DFT results

Task: estimate the r2SCAN meta-GGA result for Zr2B2C (P63/mmc, #194).
Answer: bulk modulus K 233 GPa